DFT results

1. ScTiN2 in R-3m: r2SCAN+DMFT at 600 K with no U on the anions weight of the conductivity under 0.5 eV by DMFT, as a share of the bands' 97 %, daylight transmittance of a metal's 10 nm film by DMFT 75 %, solar absorptance of a flat surface by DMFT 45 %, absorption coefficient at 5000 nm by DMFT 55.0 per μm, reflectance at 5000 nm by DMFT 96 %, paramagnet's gap in DMFT's optics 0.0 eV